Computed values

monoclinic Cd3S2Se [C2] / rVV10 / volume 23.7 Å³ per atom
MnCr2O4 [Pnma] / r2SCAN+U / distance to the next valence band of its spin 0.00 eV
orthorhombic SeO2 [P212121] / r2SCAN and r2SCAN+rVV10 (remark: signs depend on the cell's orientation) / electrons' part of the Pockels coefficient (r63) 1.47 pm/V / electrons' part of the Pockels coefficient (r41) 1.42 pm/V / electrons' part of the Pockels coefficient (r52) 1.10 pm/V
Pb2CdSeO6 [Fm-3m] / vdW-DF-cx / calculated band gap 0.00 eV